Simulation summary

| crystal | functional | remark | electron barrier [eV] | hole barrier [eV] |
|---|---|---|---|---|
| Fd-3m ZrMo2(110) on Pnma Ca2Ge(011) | r2SCAN+rVV10 with HSE06 band edges | this method failed a lab check: a barrier's change between two metals on one substrate | 0.56 | 0.13 |
| NiSi2 on Ge(111) | r2SCAN with HSE06 band edges | - | 0.57 | 0.08 |
| PaAs(100) (Fm-3m)/LaBr3(10-11) (P6_3/m) contact | r2SCAN+rVV10 with HSE06 band edges | this method failed a lab check: a barrier's change between two metals on one substrate | 0.71 | 3.69 |
| GaP(110)/Sb interface | r2SCAN with HSE06 band edges | this method failed a lab check: a barrier's change between two contacts on one III–V crystal; this method failed a lab check: a barrier's change between two nitrides or other such compounds on Si or Ge | 1.13 | 1.11 |